With HSE, we obtain for Ga₅Ge₃₁Si₁₆Te₄₈ glass (remark: a learned potential made the glass) a calculated electronic band gap ignoring tail states of 1.454 eV.

With HSE, we obtain for As₅₁Ge₅Se₄₄ glass (remark: a learned potential made the glass) a calculated electronic band gap ignoring tail states of 1.986 eV.

Calculations on As₁₄S₇₉Si₇ glass with HSE (remark: a learned potential made the glass) yield a calculated electronic band gap ignoring tail states of 3.098 eV.